First-principles data

[DFT (r2SCAN)] Sm3Co2Ge3 (Cmcm): energy of formation = -0.7 eV/atom
[DFT (r2SCAN)] Ba2RhNbO6 (Fm-3m): bulk modulus = 176 GPa
[r2SCAN+rVV10] half-Heusler ScNiBi: density = 8.77 g/cm³, energy above competing phases = -136 meV/atom, cohesive energy = 4.58 eV/atom
[DFT (r2SCAN)] Na2In (C2221): volume = 29 Å³/atom
[DFT (r2SCAN)] Y15HfO24 (C2): magnetisation = 0.020 T, spin polarisation at Fermi level = 100 %
[DFT (r2SCAN)] CaF2 (P42/mnm), at 300 K: lattice thermal conductivity within one 100 nm grain (a) = 5.2 W/(m K), lattice thermal conductivity within one 100 nm grain (b) = 5.2 W/(m K), lattice thermal conductivity within one 100 nm grain (c) = 8.3 W/(m K)
[r2SCAN+rVV10] K6MgBr8 (Fm-3m), calculated at 300 K: frequency below which heat is carried (50%) = 39 cm-1, frequency below which heat is carried (90%) = 87 cm-1
[DFT (r2SCAN)] RbPt10Ge4 (P4/mmm), treated as non-magnetic: volume = 23 Å³/atom